Calculations on AlGa3N3Sb (space group Cm) with BEEF-vdW yield a cell volume V of 281.5 Å³ and a number of formula units Z of 2.